Computed values

BaPdSeS [P2_1/m]; WC; energy of mixing from BaPdS2 and BaPdSe2 in the Cmcm structure 1.124 meV/atom